Simulation summary

Within HSE06 hybrid DFT, tetragonal Al2As2GaSb (#119) (+1.5% uniaxial strain along [100]) is found to have a computed band gap of 1.6 eV.

PbU4O12 (C2/m) was studied in HSE06 hybrid DFT, where its computed band gap equals 3.0 eV.

Experimentally, CTh (Fm-3m) has a band gap of 0 eV (a metal, no gap). B1 CTh was studied in HSE06 hybrid DFT, where its computed band gap equals 0.0 eV.

Within HSE06 hybrid DFT, monoclinic MnNa6Ni3O12Sb2 (#3) is found to have a computed band gap of 2.8 eV.

YCuMnTe3 (Cmcm) was studied in HSE06 hybrid DFT, where its computed band gap equals 0.8 eV.

Experimentally, Ga0.2In0.8Sb (alloy, F-43m) has a band gap of 0.23 eV (polycrystal, 300 K, electrical and optical). tetragonal In4GaSb5 (indium gallium antimonide) (#82) was studied in HISS, where its computed band gap equals 0.8 eV.

When SiC (6H) is measured, the band gap is 3.0 eV (approximate value). SiC (P42/mnm) was studied in r2SCAN meta-GGA, where its computed band gap equals 2.4 eV.

Within HSE06 hybrid DFT, monoclinic C8H2Br4S2 (#15) is found to have a computed band gap of 3.3 eV.

monoclinic ClI (#14) was studied in DD-PBE0, where its computed band gap equals 2.6 eV.

Within HSE06 hybrid DFT, monoclinic K2S3Te (#14) is found to have a computed band gap of 3.3 eV.

monoclinic Sn2Te3 (tin telluride) (#12) was studied in r²SCAN+rVV10, where its computed band gap equals 0.0 eV.

Within HSE06 hybrid DFT, monoclinic SnPb5S6 (tin lead sulfide) (#10) is found to have a computed band gap of 0.5 eV.

Within DFT (PBEsol), NbMo3CN3 (P3m1) (+0.8% biaxial strain in the (0001) plane) is found to have a computed band gap of 0.0 eV.

Within HSE06 hybrid DFT, KCuSe3 (C2/c) is found to have a computed band gap of 0.0 eV.

tetragonal AgCd2AlTe4 (silver cadmium aluminum telluride) (#82) was studied in HSE06 hybrid DFT, where its computed band gap equals 1.7 eV.

Within HSE06 hybrid DFT, the (110) face of tetragonal Y-Ag-Zn compound Y3AgZn2 (#123) (5.0 Å film) is found to have a computed band gap of 0.0 eV.

triclinic AlCrN4O2P2 (#2) was studied in r2SCAN meta-GGA, where its computed band gap equals 2.6 eV.

Within r²SCANh, monoclinic MgZn2Se3 (magnesium zinc selenide) (#9) is found to have a computed band gap of 2.9 eV.

Within HSE03, GeO3Zn ilmenite is found to have a computed band gap of 4.2 eV.

Within DFT-LDA, monoclinic Zr4Ga2S (zirconium gallium sulfide) (#12) is found to have a computed band gap of 0.0 eV.

orthorhombic LiYb4AuO8 (lithium ytterbium gold oxide) (#65) was studied in r2SCAN meta-GGA, where its computed band gap equals 0.6 eV.

Within r2SCAN meta-GGA, Nb2MoCo (P4/mmm) is found to have a computed band gap of 0.0 eV.

trigonal C2NbSi (#156) was studied in vdW-DF-cx, where its computed band gap equals 0.0 eV.

DyAl3C3 (P63/mmc) was studied in HSE06 hybrid DFT (remark: 4f levels left out), where its computed band gap equals 0.5 eV.

Within r²SCAN+rVV10, cubic Fr2LiAcCl6 (francium lithium actinium chloride) (#225) is found to have a computed band gap of 5.7 eV.

cubic BiIn26N27 (bismuth indium nitride) (#216) was studied in r²SCANh, where its computed band gap equals 0.2 eV.

Within DD-RSH-CAM with spin-orbit coupling, orthorhombic Ti2Sn3O10 (titanium tin oxide) (#35) is found to have a computed band gap of 4.8 eV.

Experiment gives CdI2 (phase not stated) a band gap of 3.1 eV (bulk). Within DD-r²SCANH, 6H-CdI2 (#156) is found to have a computed band gap of 4.0 eV.

Within r²SCAN+rVV10, NH4InCl3 (P1) is found to have a computed band gap of 2.9 eV.

Ba2Ni3O8 (C2/m) was studied in HSE06 hybrid DFT, where its computed band gap equals 2.2 eV.

Within HSE06 hybrid DFT, triclinic C18H20N8O2Pd (#2) is found to have a computed band gap of 3.8 eV.

Within HSE06 hybrid DFT, Na2ScInI6 (R3) is found to have a computed band gap of 2.7 eV.